Calculated properties

Within PBEsol, FrRb2Ag3As2 in R-3m, #166 (at the lattice parameters of FrRb2Ag3P2) (remark: doubtful) is found to have a direction-averaged optical dielectric constant of 8.362 and a n∞ (orientational average) of 2.892. KRb3BeP2 in R3m, #160 was studied in r2SCAN, where its direction-averaged optical dielectric constant equals 4.041 and its n∞ (orientational average) equals 2.010. Within PBEsol, In2AlGaP3As in Cm, #8 (biaxial ε∥ = -1%, (010) plane) (remark: doubtful) is found to have a direction-averaged optical dielectric constant of 10.80 and a n∞ (orientational average) of 3.287. Within PBEsol, BaTiN2 in I-42d is found to have a direction-averaged optical dielectric constant of 7.832, a n∞ (orientational average) of 2.799 and an optical anisotropy Δn (ne − no) of -0.157.